{"compound": "Hf₂ZrIr", "space_group": "P4/mmm", "method": "DFT-r2SCAN", "mean Bader charge (Hf) [e]": 0.86, "mean Bader charge (Zr) [e]": 0.37, "mean Bader charge (Ir) [e]": -2.02}